Simulation summary

compound, space group, method, result
Cu-Pt-Ni compound Cu₆PtNi, P6̄m2, EAM (force field), unit cell volume (8 atoms) 93.28 Å³; volume per atom 11.66 Å³
HgZn₂Te₂Se, Cmc2₁, r2SCAN+rVV10, unit cell volume (24 atoms) 677.0 Å³; volume per atom 28.21 Å³